Simulation summary

PET-OMat-S (machine-learned potential) run on PbCdGeS4 in I-4, tetragonal finished: volume of the unit cell = 415.3 Å³, number of atoms in the cell = 14, volume per atom = 29.67 Å³
PBEsol run on BaScGeF in P4/nmm, tetragonal finished: cell volume = 195.4 Å³, number of formula units Z = 2, volume per atom = 24.43 Å³
r2SCAN run on Hf3Zr2N6 in C2/m, monoclinic finished: unit-cell volume (22 atoms) = 276.8 Å³
rVV10 run on InBrI2 in Cm finished: unit cell volume (Z = 2) = 323.7 Å³
r2SCAN+U+rVV10 run on V2O3(OH)2 in C2/m, monoclinic finished: cell volume = 170.6 Å³, number of formula units Z = 2
r2SCAN run on ScAlGeSe in I-4m2 finished: volume of the conventional unit cell = 323.9 Å³, number of atoms in the cell = 16
SevenNet-0 (machine-learned potential) run on HfSc2PdCu2Zn3 in Amm2 finished: cell volume V = 299.8 Å³, number of formula units Z = 2
HSEsol run on Sr2SiSe4 in P21/m, monoclinic finished: unit cell volume (Z = 2) = 379.1 Å³